AuSn₄ with zinc occupying 1 out of 4 gold sites and gallium occupying 8 out of 16 tin sites by r2SCAN => volume change relative to the constituent elements -1.74 %, formation enthalpy ΔH_f -0.0205 eV/atom, ΔE vs. competing phases 0.0815 eV/atom
Cu₇In₃ with 6 of 28 Cu atoms replaced by Au by r2SCAN (remark: it fails the test of stability) => volume change relative to the constituent elements -8.37 %, formation enthalpy ΔH_f -0.0848 eV/atom, ΔE vs. competing phases 0.056 eV/atom
crystalline Pd₅Al by r2SCAN => volume change relative to the constituent elements -3.07 %, formation enthalpy ΔH_f -274.38 kJ/mol, ΔE vs. competing phases -31.80 kJ/mol, elastic modulus 148.600 GPa, bulk modulus B 177.2 GPa, modulus of rigidity (G) 54.6 GPa
Au₂Al with 2 of 8 Al atoms replaced by Sn by r2SCAN (remark: it fails the test of stability) => volume change relative to the constituent elements -2.66 %, formation enthalpy ΔH_f -0.224 eV/atom, ΔE vs. competing phases 0.052 eV/atom